ZrWO$_{4}$ (P2/c) / r2SCAN meta-GGA / unit cell volume 144.6 Å³ / number of atoms in the cell 12 / volume per atom 12.05 Å³